{"formula": "Mg2ZrCo", "sg": "P4mm, No. 99", "xc": "DFT (r2SCAN)", "reflectance (450 nm) [%]": 55, "reflectance (550 nm) [%]": 51, "reflectance (633 nm) [%]": 54, "reflectance (650 nm) [%]": 54}
{"formula": "Bi2ScInO6", "sg": "R3, No. 146", "xc": "DFT (r2SCAN)", "distance to the next valence band [eV]": 0.02}
{"formula": "NaCa2IO6", "sg": "P2_1/c, No. 14", "case": "H in an interstitial position", "xc": "r2SCAN with HSE06 band edges", "remark": "further charges may be stable", "zero phonon line (hole capture at charge -1) [eV]": 3.35, "relaxation energy (hole capture at charge -1) [eV]": 1.32, "emission peak if radiative (hole capture at charge -1) [eV]": 2.03, "emission width at 300 K (hole capture at charge -1) [eV]": 0.71}
{"formula": "Ba6SnNb4O18", "sg": "R-3m, No. 166", "case": "W at the Nb position, Wyckoff position 6c at (0, 0, 0.45)", "xc": "r2SCAN with HSE06 band edges", "remark": "further charges may be stable", "transition level above valence band (+1/0) [eV]": 3.93}
{"formula": "Al2NO", "sg": "R-3m, No. 166", "xc": "DFT (r2SCAN)", "formation energy [eV/atom]": -1.22}
{"formula": "Sc5RhAu4", "sg": "P4/mmm, No. 123", "case": "(110) facet, t_film = 4.7 Å", "xc": "DFT (PBEsol)", "work function [eV]": 3.67}
{"formula": "Ta2Ni9Sn", "sg": "P4/mmm, No. 123", "xc": "DFT (r2SCAN)", "states at the Fermi level [per eV per atom]": 0.44}
{"formula": "BiInS3", "sg": "Pnma", "case": "S on Bi's site", "xc": "hybrid DFT (HSE06)", "transition level above valence band (+1/-1) [eV]": 1.21, "transition level below conduction band (+1/-1) [eV]": 0.96}
{"formula": "BaCaNiGa", "sg": "R3m, No. 160", "xc": "r2SCAN+rVV10", "hydrostatic bulk modulus [GPa]": 20.9}
{"formula": "UNi2Ru", "sg": "P4/mmm, No. 123", "xc": "DFT (r2SCAN)", "absorption of a small sphere in water (400 to 700 nm) [μm²/μm³]": 6.0, "absorption of a small sphere in water (700 to 1350 nm) [μm²/μm³]": 2.8}
{"formula": "ordered NiGe0.4Si0.6", "sg": "P2/m, No. 10", "xc": "WC", "remark": "doubtful: it includes the strain energy of another functional's geometry", "formation energy [eV/atom]": -0.27}
{"formula": "YIr", "sg": "P6_3/mmc, No. 194", "lab value": "YIr (phase not stated): formation enthalpy -132 kJ/mol (298 K, high temperature calorimetry)", "xc": "DFT (r2SCAN)", "formation energy [eV/atom]": -0.81}
{"formula": "C16H11NO2", "sg": "P-1, No. 2", "xc": "r2SCAN+rVV10", "electrons per atom (filled shells, N 2p)": 3.6, "band centre from the valence band top (filled shells, N 2p) [eV]": -4.41}
{"formula": "Ba8Au2Sb", "sg": "Cm, No. 8", "xc": "DFT (r2SCAN)", "energy above hull [meV/atom]": 94, "cohesive energy [eV/atom]": 2.86, "density [g/cm³]": 4.97, "formation energy with spin-orbit coupling [eV/atom]": -0.529}
{"formula": "ordered MgTe0.5S0.5", "sg": "I-42d, No. 122", "xc": "G₀W₀@HSE06 with spin-orbit coupling", "inversion energy by G0W0 (negative if inverted) [eV]": 4.26, "margin of the class by G0W0 [eV]": 4.26}
{"formula": "FrNbOBr4", "sg": "C2, No. 5", "xc": "r2SCAN+rVV10 shifted to the HSE06 gap", "refractive index at long wavelengths": 2.09, "electronic permittivity": 4.37, "refractive index at 589 nm": 2.24, "birefringence at long wavelengths": 0.233, "birefringence at 589 nm": 0.389, "Abbe number": 6.8}
{"formula": "GaAs3O6", "sg": "Cmc2_1, No. 36", "case": "(110) facet", "xc": "DFT (r2SCAN)", "remark": "perhaps lowered by a distortion", "surface energy [J/m2]": 0.08}
{"formula": "zinc-blende AlP", "sg": "F-43m", "case": "at 600 K", "xc": "DFT (r2SCAN)", "lattice thermal conductivity [W/(m K)]": 44, "isotopically pure lattice thermal conductivity [W/(m K)]": 44, "lattice thermal conductivity in 100 nm grains [W/(m K)]": 22, "lattice thermal diffusivity [mm²/s]": 23, "isochoric heat capacity [MJ/(m³ K)]": 1.91, "heat capacity weighted anharmonic linewidth percent of frequency": 0.74}
{"formula": "YPdZn2Al", "sg": "Imm2, No. 44", "xc": "HSEsol", "lowest optical phonon at the zone centre (negative if imaginary) [cm⁻¹]": 105.0}
{"formula": "ZnGa2Te2Se2", "sg": "P1, No. 1", "xc": "r2SCAN+rVV10", "formation energy [eV/atom]": -0.59}
{"formula": "YScAl4", "sg": "F-43m, No. 216", "case": "(111) facet, Sc-terminated, with Al beneath and, on the other side, terminated by 3 Al, with Y beneath", "xc": "DFT (r2SCAN)", "mean surface energy [J/m²]": 1.38, "mean tensile surface stress averaged over directions [N/m]": 1.0}
{"formula": "Ge0.75Sn0.25Se", "sg": "Pnma, No. 62", "case": "random alloy", "xc": "hybrid DFT (HSE06)", "calculated band gap with spin-orbit coupling [eV]": 1.32, "calculated least direct gap [eV]": 1.44, "calculated gap bowing [eV]": 0.17}
{"formula": "C28H32Br2CuN8O2", "sg": "P-1, No. 2", "xc": "r2SCAN+rVV10", "shear modulus [GPa]": 4.8, "Young's modulus [GPa]": 12.9, "Poisson ratio": 0.36, "density [g/cm³]": 1.72, "hydrostatic bulk modulus [GPa]": 13.1, "universal anisotropy index": 1.9}
{"formula": "TiO2(101) [I4_1/amd]/BN(110) [F-43m]", "xc": "r2SCAN+rVV10 with HSE06 band edges", "valence offset (film less substrate) [eV]": -1.82, "conduction offset (film less substrate) [eV]": -4.01}
{"formula": "Pt0.5Pd0.5Ge", "sg": "Pnma", "case": "random alloy", "xc": "DFT (r2SCAN)", "mixing energy [meV/atom]": -11.5, "interaction parameter [eV per shared site]": -0.092, "density [g/cm³]": 11.39, "volume above Vegard's law [%]": 0.0}
{"formula": "BaRu4Ge4", "sg": "I4/m", "case": "99Ru Mössbauer spectrum", "xc": "DFT (r2SCAN)", "isomer shift against Ru metal (Ru) [mm/s]": -0.42, "quadrupole coupling (Ru) [mm/s]": 0.45, "field gradient Vzz (Ru) [×10²¹ V/m²]": 5.82, "field gradient's asymmetry (Ru)": 0.12}
{"formula": "Ca2ScRhO6", "sg": "P2_1/c, No. 14", "xc": "DFT (r2SCAN)", "elastic constant (C44) [GPa]": 88.5, "elastic constant (C55) [GPa]": 68.5, "elastic constant (C66) [GPa]": 89.9, "elastic constant (C15) [GPa]": -2.8, "elastic constant (C25) [GPa]": -1.7, "elastic constant (C35) [GPa]": 2.0}
{"formula": "HfO2 (hafnium oxide)", "sg": "Pmn2_1, No. 31", "case": "spin-restricted", "lab value": "HfO2 (phase not stated): density 10.2 g/cm³, cohesive energy 7.815 eV per atom (heats of formation)", "xc": "DFT (r2SCAN)", "density [g/cm³]": 10.45, "cohesive energy [eV/atom]": 7.78}
{"formula": "Al6BAs7", "sg": "R3m, No. 160", "xc": "DFT (r2SCAN)", "lowest optical phonon at the zone centre (negative if imaginary) [cm⁻¹]": 43.08}
{"formula": "lanarkite-type Pb2O(SeO4)", "xc": "DFT (r2SCAN)", "nearest neighbours (Se–O) [Å]": 1.65, "nearest neighbours (Pb–O) [Å]": 2.29}
{"formula": "AgTa(PO4)2", "sg": "C2/m, No. 12", "xc": "DFT (r2SCAN)", "electronic permittivity": 3.04, "ionic permittivity": 5.58, "refractive index": 1.74, "birefringence": 0.087, "reflectance below the gap": 0.073, "electronic polarisability [Å³ per formula unit]": 17.6}
{"formula": "NaErO2", "sg": "C2/c, No. 15", "case": "native Na interstitial", "xc": "DD-RSH-CAM", "remark": "further charges may be stable; 4f levels left out", "transition level above valence band (+1/0) [eV]": 7.34, "transition level below conduction band (+1/0) [eV]": 0.21}